Q: What does DFT-r2SCAN give for orthorhombic KGdF4?
A: The convex hull distance ΔE_hull is 0.0 meV/atom, the cohesive energy of the solid is 5.37 eV atom⁻¹ and the theoretical density is 5.25 g/cm3.